RhPt2 in I41/amd; PET-MAD-S 1.6 (machine-learned potential); unit cell volume 355.8 Å³; number of atoms in the cell 24